DFT results

formula & symmetry & functional & calculated band gap in one spin channel [eV] \\
\hline
CeCu₆O₈Br & Fm-3m & HSE06 hybrid DFT & 2.71 \\
Mn$_{2}$FeF$_{8}$ & I-42m & HSE06 hybrid DFT & 8.46 \\
Ac$_{3}$Ni$_{2}$ScO$_{9}$ & P-3m1 & HSE06 hybrid DFT & 4.37 \\
BaYNiO$_{4}$ & I4mm & HSE06 hybrid DFT & 3.06 \\
Ba$_{4}$ScPu$_{3}$O$_{12}$ & Im-3m & HSE06 hybrid DFT & 5.61 \\
BaLa2Mn3O9 & P-3c1 & HSE06 hybrid DFT & 4.58 \\
Na3Mn2ThSe6 & C2/m & HSE06 hybrid DFT & 2.87 \\
Sr$_{4}$MgFe$_{3}$O$_{12}$ & Im-3m & HSE06 hybrid DFT & 2.18 \\
Ag$_{3}$F$_{4}$ & R-3m & HSE06 hybrid DFT & 2.82 \\
MnSi4P4 & P1 & HSE06 hybrid DFT & 1.73 \\
Eu$_{5}$Sn$_{2}$As$_{6}$ & Pbam & HSE06 hybrid DFT & 0.79 \\
CuNiO$_{2}$ & P6$_{3}$/mmc & HSE06 hybrid DFT & 4.28 \\
Na$_{2}$CrZr$_{2}$S$_{6}$ & C2/m & HSE06 hybrid DFT & 2.33 \\
Cs$_{2}$Mn$_{3}$ScF$_{12}$ & R-3m & HSE06 hybrid DFT & 8.96 \\
Bi3MnSe6 & R3 & HSE06 hybrid DFT & 1.90 \\
FrMnTe$_{2}$ & C2/c & HSE06 hybrid DFT & 2.74 \\